| Formula | Method | Result |
|---|---|---|
| NbRu(111)/MgNb2O6(100) junction | r2SCAN+rVV10 | shortest interatomic distance across the interface 2.09 Å; interface dipole barrier 1.41 eV |
| I-4 Ni3P(110) on Pn-3m Cu2O(110) | r2SCAN+rVV10 | shortest interatomic distance across the interface 2.08 Å |
| TiAl(001)/FeSe2(101) junction | r2SCAN+rVV10 | shortest interatomic distance across the interface 2.39 Å; interface dipole barrier 0.09 eV |
| Pd3S(001)/Au2O3(110) junction | r2SCAN+rVV10 | shortest interatomic distance across the interface 1.99 Å; interface dipole barrier -1.77 eV |
| Mg(0001)/SrZn2As2(0001) junction | r2SCAN+rVV10 | shortest interatomic distance across the interface 2.68 Å; interface dipole barrier -0.491 eV |
| PdSb2(111)/NbBO4(110) junction | r2SCAN+rVV10 | shortest interatomic distance across the interface 2.15 Å |
| TiGe2(111)/AgTaF6(001) junction | r2SCAN+rVV10 | shortest interatomic distance across the interface 2.47 Å; interface dipole barrier -0.95 eV |
| CrN(100)/SiC2N4(100) junction | r2SCAN+rVV10 | shortest interatomic distance across the interface 1.71 Å; interface dipole barrier -1.96 eV |
| Au(111)/ZnSnSb2(110) junction | r2SCAN+rVV10 | shortest interatomic distance across the interface 2.59 Å; interface dipole barrier 0.709 eV |
| trigonal SiO2(10-10)/LaGaO3(110) junction | r2SCAN+rVV10 | shortest interatomic distance across the interface 1.62 Å |
| YCu5(10-10)/B4C(010) junction | r2SCAN+rVV10 | shortest interatomic distance across the interface 2.01 Å; interface dipole barrier -1.61 eV |
| P63/mmc Re(10-10) on R-3m CuAlO2(01-12) | r2SCAN+rVV10 | shortest interatomic distance across the interface 2.09 Å; interface dipole barrier 0.843 eV |
| V5Si3(110)/Li2Se(110) junction | r2SCAN+rVV10 | shortest interatomic distance across the interface 2.49 Å; interface dipole barrier 1.33 eV |
| P-3m1 Nd2O2Se(01-11) on Fd-3m Si(100) | r2SCAN+rVV10 | shortest interatomic distance across the interface 1.71 Å; interface dipole barrier -1.74 eV |
| AlAs(110)/BaAu2P4(001) junction | r2SCAN+rVV10 | shortest interatomic distance across the interface 2.34 Å |
| CoSi2(111)/Y2SiO5(20-1) junction | r2SCAN+rVV10 | shortest interatomic distance across the interface 1.68 Å; interface dipole barrier 2.11 eV |
| cubic C(111)/SrMg2Bi2(10-11) junction | r2SCAN+rVV10 | shortest interatomic distance across the interface 2.28 Å |
| P2/c GdTaO4(001) on P43212 SiO2(001) | r2SCAN+rVV10 | shortest interatomic distance across the interface 1.61 Å |
| Co2FeAl(111)/RbDyO2(0001) junction | r2SCAN+rVV10 | shortest interatomic distance across the interface 3.71 Å; interface dipole barrier 2.50 eV |
| Ta(110)/TaN(11-20) [P-62m] junction | r2SCAN+rVV10 | shortest interatomic distance across the interface 2.03 Å |
| PdSb2(100)/ScNiBi(100) junction | r2SCAN+rVV10 | shortest interatomic distance across the interface 2.80 Å; interface dipole barrier 1.07 eV |
| TaN(10-10) [P-62m]/TeO2(110) junction | r2SCAN+rVV10 | shortest interatomic distance across the interface 1.89 Å; interface dipole barrier 0.720 eV |
| ThN(100)/ZnTiO3(0001) junction | r2SCAN+rVV10 | shortest interatomic distance across the interface 2.06 Å; interface dipole barrier -0.80 eV |
| PtGe2(110)/Ag2SO4(011) junction | r2SCAN+rVV10 | shortest interatomic distance across the interface 2.05 Å; interface dipole barrier -0.456 eV |
| FeNi3(111)/InF3(0001) junction | r2SCAN+rVV10 | shortest interatomic distance across the interface 1.92 Å; interface dipole barrier 0.12 eV |
| I4/mmm TiH2(101) on P63mc AlN(11-20) | r2SCAN+rVV10 | shortest interatomic distance across the interface 1.70 Å; interface dipole barrier 0.38 eV |
| I41md TaAs(001) on Pm-3m SrTiO3(100) | r2SCAN+rVV10 | shortest interatomic distance across the interface 2.12 Å; interface dipole barrier 0.301 eV |
| Pd2Si(0001)/hexagonal GaN(0001)A junction | r2SCAN+rVV10 | shortest interatomic distance across the interface 1.79 Å; interface dipole barrier 1.25 eV |
| FeAl3Si2(001)/LaCuOS(001) junction, coincidence cell 2 | r2SCAN+rVV10 | shortest interatomic distance across the interface 2.24 Å |
| Ti(0001)/SrZn2As2(10-11) junction | r2SCAN+rVV10 | shortest interatomic distance across the interface 2.56 Å; interface dipole barrier 1.73 eV |
| Pm-3m LuMg(111) on P42/mnm GeO2(101) | r2SCAN+rVV10 | shortest interatomic distance across the interface 1.96 Å |
| Al(110)/Bi2O2Se(103) junction | r2SCAN+rVV10 | shortest interatomic distance across the interface 1.82 Å |